Q: What does r2SCAN + SOC give for Co₃Ti₂Zr₃ (Cmcm)?
A: The orbital moment of Ti for a-axis magnetisation is 0.002 μ_B.